rhombohedral Hf<sub>2</sub>Zr<sub>2</sub>CN<sub>3</sub> (space group R3m), +3% [0001] uniaxial strain by DFT-PBEsol => ⟨ε<sub>⊥</sub>⟩ -0.756 %
monoclinic LuTaO<sub>4</sub> (space group P2/c), +1.5% [100] uniaxial strain by DFT-PBE => ⟨ε<sub>⊥</sub>⟩ -0.716 %